Computed values

compound	symmetry	case	theory	remark	result
CrFeRu2	P4/mmm	-	DFT (r2SCAN)	-	product of resistivity and electron mean free path along the least favourable axis 7.12 ×10⁻¹⁶ Ω m²; charge-current spin polarization Pj -7 %
Pb3GeSe4	Pm	P1 order	DFT-LDA	doubtful: it includes the strain energy of another functional's geometry	energy difference ΔE with respect to the Pm ordered configuration 0.037 meV/atom
Ti5NbCo4	P4/mmm, #123	-	DFT (r2SCAN)	metallic, and in good metals electrons carry most of the heat	ratio of bulk modulus to shear modulus 2.10; vl 6.18 km s⁻¹; transverse speed of sound 3.34 km s⁻¹; mean sound velocity vm 3.72 km s⁻¹; Debye temperature (ΘD) 458 K; κph,min 1.2 W/m-K
LaSiO3F	P-62c	at 600 K	DFT (r2SCAN)	-	phonon frequency at 50% of cumulative κ_lat (grain size 100 nm) 59 1/cm; phonon frequency at 90% of cumulative κ_lat (grain size 100 nm) 452 1/cm
TiV3C2As2	P3m1, #156	-	DFT (r2SCAN)	-	Ti 3d partial density of states at the Fermi level per eV per Ti atom 0.32; V 3d partial density of states at the Fermi level per eV per V atom 0.62; C 2p partial density of states at the Fermi level per eV per C atom 0.052; As 4s partial density of states at the Fermi level per eV per As atom 0.013; As 4p partial density of states at the Fermi level per eV per As atom 0.087
LaPtAl5	P4/mmm, #123	-	DFT (r2SCAN)	-	Fermi-level density of states g(EF) in the presence of SOC 0.38 per eV per atom; SOC-corrected cohesive energy 4.47 eV atom⁻¹
CaNi2Ge2	I4/mmm, #139	-	DFT (r2SCAN)	-	electron-phonon resistivity at 300 K 18.0 μΩ-cm
HfRhAs	Pnma, #62	-	DFT (r2SCAN)	-	total solar absorptance of an opaque surface 47 %; T_lum (film thickness 10 nm) 21 %; hyperbolic bandwidth 0.00 eV; average interband contribution to Im(ε) in the 800–2500 nm range 24
Pt7InSn2Bi2	I4/mmm, #139	-	DFT (r2SCAN)	-	Drude plasma energy ħΩ_p 4.88 eV; RMS Fermi velocity 6.40 ×10⁵ m/s; resistivity–mean free path product (ρλ) 14.6 ×10⁻¹⁶ Ω m²; minimum unscreened plasma frequency 3.30 eV; ωp,max 5.50 eV; ρ0λ along the best axis 11.7 ×10⁻¹⁶ Ω m²
C31H24N9O	P1, #1	-	r²SCAN+rVV10 shifted to the HSE06 gap	-	refractive index extrapolated to infinite wavelength 2.41; optical permittivity ε_opt 5.81; static electronic birefringence 1.046; optical birefringence at 589 nm 0.706; direct absorption edge (α = 1 μm⁻¹) 0.53 eV; theoretical absorption onset relative to the band gap 0.01 eV
Zr2Cu7	C2/m, #12	-	DFT (r2SCAN)	-	Drude plasma energy ħΩ_p 3.60 eV; RMS Fermi velocity 3.30 ×10⁵ m/s; resistivity–mean free path product (ρλ) 13.5 ×10⁻¹⁶ Ω m²; minimum unscreened plasma frequency 3.20 eV; ωp,max 4.13 eV; ρ0λ along the best axis 10.6 ×10⁻¹⁶ Ω m²
RuCu2Al6	P-3m1	(0001) surface, 10.2 Å film	r²SCAN+SOC	-	work function φ 4.05 eV
CaTa4Se8	R-3m, #166	-	DFT (r2SCAN)	-	theoretical Eg^SOC 0.00 eV
C6H7NO6S2	P-1, #2	-	r²SCAN+rVV10	-	nitrogen electric field gradient (Vzz) -10.9 ×10²¹ V/m²; EFG asymmetry parameter η at the N site 0.54; absolute value of eQV_zz/h at the nitrogen nucleus 5.37 MHz; highest nuclear quadrupole resonance frequency of nitrogen 4.75 MHz
CsRbCdBe2O4	Cm, #8	-	mTASK	doubtful	reciprocal of the direction-averaged inverse hole effective mass 2.846 m_0
Hg2CdTe2Se	Cmc21, #36	-	r²SCAN+SOC	The undoped crystal's own electrons and holes change the coefficient by 10 μV/K or more up to 10¹⁹ per cm³ at 300 K, up to 10²⁰ at 600 K and up to 10²⁰ at 900 K, and the second set's often at heavier doping and lower temperature too. Those values, of which some even have their sign reversed, hang on the gap, and on giving electrons and holes the same relaxation time. r2SCAN can close a real gap. HSE06 gives these bands a gap of 0.25 eV	undoped thermopower S at 300 K with relaxation time inversely proportional to the DOS -57 μV/K; undoped thermopower S at 600 K with relaxation time inversely proportional to the DOS -38 μV/K; undoped thermopower S at 900 K with relaxation time inversely proportional to the DOS -35 μV/K
Sr2TiO(PO4)2	Cc, #9	Li(Sr), Wyckoff site 4a, x = 0, y = 0.38, z = 0.5	hybrid DFT (HSE06)	further charges may be stable	transition level ε(-1/0) measured from the VBM 0.75 eV; transition level ε(-1/0) measured down from the CBM 3.79 eV
BaCa2MgSi2O8	P-3, #147	-	DFT (r2SCAN)	-	mean Bader atomic volume of barium 22.2 Å³; mean Bader atomic volume of calcium 11.7 Å³; mean Bader atomic volume of magnesium 4.5 Å³; mean Bader atomic volume of silicon 2.8 Å³; mean Bader atomic volume of oxygen 14.7 Å³
K3SmTb2S6	C2/m, #12	-	r²SCAN+rVV10	4f levels left out	convex hull distance ΔE_hull 1 meV/atom; theoretical density 4.14 g/cm³
Ta4Nb4V	I4/mmm, #139	-	DFT (r2SCAN)	-	Ta 5d partial density of states at the Fermi level per eV per Ta atom 0.94; Nb 4d partial density of states at the Fermi level per eV per Nb atom 0.89; V 3d partial density of states at the Fermi level per eV per V atom 0.92
Ta6Ru5Pt	Immm, #71	-	DFT (r2SCAN)	-	DOS at the Fermi level 0.82 per eV per atom
RuSi	Pnma, #62	-	DFT-LDA	-	DOS near EF (about ±0.2 eV) 0.681 states/eV per atom
Ni5SbAs	P4/mmm, #123	-	DFT (r2SCAN)	-	C11 253 GPa; C12 126 GPa; C13 156 GPa; C33 229 GPa; C44 70.2 GPa
SrRu2O6	P63/mcm, #193	-	DFT (r2SCAN)	-	conduction-band effective mass parallel to the ab plane 16 m_0; effective mass of electrons along the crystallographic c axis 1.9 m_0
cubic PbSe (110)/polar orthorhombic ZrO2 (110)	-	-	r²SCAN+rVV10 with HSE06 band edges	-	valence band step from ZrO2 to PbSe 3.00 eV; conduction band step from ZrO2 to PbSe -2.19 eV
CsKAuAs	Ama2, #40	same cell size and shape as RbKAuAs	hybrid DFT (HSE06)	-	theoretical band gap Eg 1.68 eV
SnP2O7	P-1	at 600 K	DFT (r2SCAN)	-	phonon thermal conductivity in the a direction inside one 100 nm grain 1.9 W/m-K; lattice contribution to the thermal conductivity along b within one grain of size 100 nm 1.8 W/m-K; intragrain lattice thermal conductivity along c for a grain size of 100 nm 1.6 W/m-K
LaGaTeO6	P-31c, #163	-	DFT (r2SCAN)	-	r2SCAN-BTE phonon thermal conductivity at 300 K, maximised over all directions 7.51 W/m-K
CaLa2YSe4	P2/m, #10	-	r²SCAN+rVV10	metallic, and in good metals electrons carry most of the heat	ratio of bulk modulus to shear modulus 1.85; vl 4.67 km s⁻¹; transverse speed of sound 2.62 km s⁻¹; mean sound velocity vm 2.91 km s⁻¹; Debye temperature (ΘD) 292 K; κph,min 0.62 W/m-K
C28H22N2O18Sm2	P-1, #2	-	r²SCAN+rVV10	-	electron density-of-states effective mass 11 m_0; conduction-band effective DOS at 300 K 9.6e+20 cm^-3; energy of the next conduction band above the lowest one 0.00 eV; effective mass of holes 6.7 m_0; hole density-of-states effective mass 6.3 m_0; effective density of states for holes at T = 300 K 4e+20 cm^-3
NaAgF6	R-3, #148	+2% strain along the [1-100] axis, no transverse cell relaxation	DFT (r2SCAN)	-	εs 4.1
K4MnAs2S8	P2/c, #13	-	r²SCAN+rVV10	-	convex hull distance ΔE_hull 13 meV/atom; energy of cohesion 3.45 eV atom⁻¹; theoretical density 2.61 g/cm³